DFT results

Q: What does r2SCAN give for Al2 Au4 La1 Sc1 [R-3m, rhombohedral]?
A: The unit cell volume (hexagonal axes, Z = 3) is 482.2 Å³ and the volume per atom is 20.09 Å³.

Q: What does PET-MAD-S 1.6 (machine-learned potential) give for RuIr2Si2 [P-3m1]?
A: The cell volume V (Z = 1) is 70.11 Å³ and the volume per atom is 14.02 Å³.

Q: What does rVV10 give for TaFe2 [P63/mmc]?
A: The unit cell volume (12 atoms) is 156.6 Å³.

Task: estimate the r2SCAN result for Cd1 P1 Sb1 [I212121, orthorhombic].
Answer: unit-cell volume 319.3 Å³, number of atoms in the cell 12 and volume per atom 26.61 Å³

Q: What does r2SCAN give for Ba5 O15 V4 [P-3m1, trigonal]?
A: The unit cell volume (24 atoms) is 315.4 Å³.

Task: estimate the HSE06 result for tetragonal SiS2 [I-42d].
Answer: unit cell volume 271.2 Å³, number of atoms in the cell 12 and volume per atom 22.60 Å³

Q: What does PBE+D3(BJ) give for As1 Cs4 F1 [R-3m, rhombohedral]?
A: The volume of the conventional unit cell (hexagonal axes) is 747.3 Å³ and the number of atoms in the cell is 18.

Task: estimate the r²SCAN+rVV10 result for rutile-type iridium oxide.
Answer: volume of the unit cell (6 atoms) 63.18 Å³

Q: What does PET-MAD-S 1.6 (machine-learned potential) give for As2 In2 Mg1 [R-3m, rhombohedral]?
A: The unit cell volume (hexagonal axes) is 372.7 Å³ and the number of atoms in the cell is 15.

Q: What does LDA give for zinc oxide?
A: The volume of the unit cell (Z = 2) is 46.07 Å³ and the volume per atom is 11.52 Å³.

Task: estimate the PET-OMAD-S (machine-learned potential) result for Cr1 N4 Ru1 V2 [P3m1, trigonal].
Answer: cell volume (Z = 1) 68.03 Å³

Task: estimate the PBEsol result for Co3 Sn2 [P4/mmm, tetragonal].
Answer: cell volume V (Z = 2) 139.8 Å³